Simulation summary

At the hybrid DFT (HSE06) level, Na4YPu3S8 (R-3m) shows a computed band gap of 2.33 eV.

According to DFT (r2SCAN), monoclinic ThNiGe3 (No. 10) has a computed band gap of 0.00 eV.

According to hybrid DFT (HSE06), tetragonal ordered RbLiSe0.5Te0.5 (No. 99) has a computed band gap of 3.07 eV.

At the hybrid DFT (HSE06) level, RaSrSiS4 (P21/m) shows a computed band gap of 4.23 eV.